First-principles data

tetragonal CsIn3Sb2Te2 (#119), temperature: 300 by r²SCAN+rVV10 => lattice thermal conductivity along c at 300 K by the Boltzmann equation in r2SCAN 0.76 W/(m K)
tetragonal La2Cu4AuGe3 (#115) by r2SCAN => states at the Fermi level per eV per atom of its element (La 5d) 0.61, states at the Fermi level per eV per atom of its element (La 4f) 0.087, states at the Fermi level per eV per atom of its element (Cu 3d) 0.12, states at the Fermi level per eV per atom of its element (Au 5d) 0.078, states at the Fermi level per eV per atom of its element (Ge 4s) 0.023, states at the Fermi level per eV per atom of its element (Ge 4p) 0.38
monoclinic Sr2InTaO6 (#14), N atom occupying an O lattice site (N_O), 4e site at (0.26, 0.71, 0.04), most favorable growth conditions for the defect by r²SCAN with HSE06 band edges => formation energy with Fermi level at valence band top (charge +3) -1.42 eV, formation energy with Fermi level at valence band top (charge +2) -0.59 eV, formation energy with Fermi level at valence band top (charge +1) 1.22 eV, formation energy with Fermi level at valence band top (charge 0) 2.81 eV, formation energy with Fermi level at valence band top (charge -1) 4.91 eV
rhombohedral ScGa(BO3)2 (#148), electrons in the conduction band by HSE06 + spin-orbit coupling => Seebeck coefficient at 300 K (doping 1e+18 per cm³) -681 μV/K, Seebeck coefficient at 300 K (doping 1e+19 per cm³) -483 μV/K, Seebeck coefficient at 300 K (doping 1e+20 per cm³) -289 μV/K, Seebeck coefficient at 300 K (doping 1e+21 per cm³) -126 μV/K